formula  space group  system  functional  mean atomic volume [Å^3/atom]
Mg₂CuInSe₄  P1, #1  ordered P1 structure with 54% unlike-atom pairs  r2SCAN meta-GGA  25.4